Computed values

Ta₅W₂C₇ (space group R-3m)
functional: PBE
cell volume (hexagonal axes): 462.1 Å³
number of atoms in the cell: 42

ScYO₃ (space group R3c)
functional: PBE
cell volume (hexagonal axes, Z = 6): 390.9 Å³

NaAg₂AuS₂ (space group C2/m)
functional: HSE06
cell volume (Z = 2): 338.6 Å³
volume per atom: 28.22 Å³

Nb₃Ir₄In₂Sb₃ (space group P-43m)
functional: r²SCAN+rVV10
cell volume: 240.2 Å³
number of formula units Z: 1

Ga₂AlSbSe₃ (space group Cm)
functional: HSE06
cell volume: 382.5 Å³
number of formula units Z: 2

MgCo₆Si₅Ge (space group P-6m2)
functional: r2SCAN
cell volume (Z = 1): 153.5 Å³

anatase HfO₂
functional: LDA
cell volume (12 atoms): 161.8 Å³

CoCu₂ (space group P-62m)
functional: r2SCAN
cell volume: 102.4 Å³
number of formula units Z: 3

ordered ZnTe₀.₂₅Se₀.₇₅ (space group P-43m)
functional: PBEsol
cell volume: 190.1 Å³
number of atoms in the cell: 8

TaSiC2 (space group R3m)
functional: PBEsol
cell volume (hexagonal axes, Z = 3): 146.3 Å³

HfTaTc2 (space group Fm-3m)
functional: r2SCAN
cell volume (Z = 4): 263.7 Å³

ZrTiTaN₃ (space group P3m1)
functional: PBE
cell volume (6 atoms): 65.05 Å³

CsNaF₂ (space group P4/mmm)
functional: PBE
cell volume: 91.44 Å³
number of formula units Z: 1
volume per atom: 22.86 Å³

Co₂NiIr (space group P2/m)
functional: r2SCAN
cell volume (Z = 1): 47.28 Å³

TiCu₃ (space group Fm-3m)
functional: MACE-MPA-0 (machine-learned potential)
cell volume: 210.6 Å³
number of atoms in the cell: 16

Ca2MoCu (space group Pmma)
functional: r2SCAN
cell volume (Z = 2): 199.3 Å³

MgAg2GeTe4 (space group Ama2)
functional: PBEsol
cell volume: 994.4 Å³
number of atoms in the cell: 32
volume per atom: 31.07 Å³

Sn₄GeSe₅ (space group I4)
functional: r²SCAN+rVV10
cell volume: 524.2 Å³
number of formula units Z: 2

Sr₂PtGa₇ (space group P-4m2)
functional: r2SCAN
cell volume: 204.5 Å³
number of formula units Z: 1
volume per atom: 20.45 Å³

TaVO5 (space group P-1)
functional: PBEsol
cell volume: 154.3 Å³
number of formula units Z: 2
volume per atom: 11.02 Å³

ScHf₂N₃ (space group P-3m1)
functional: r²SCAN+SOC
cell volume: 68.95 Å³
number of atoms in the cell: 6
volume per atom: 11.49 Å³

CdSbO₂F (space group P2₁/m)
functional: HSE06+D3
cell volume (Z = 2): 156.5 Å³
volume per atom: 15.65 Å³

ZrMo2CN2 (space group Imm2)
functional: r²SCAN+rVV10
cell volume: 132.1 Å³
number of formula units Z: 2

ScTaPbGe₃ (space group C2)
functional: PBE
cell volume: 230.8 Å³
number of formula units Z: 2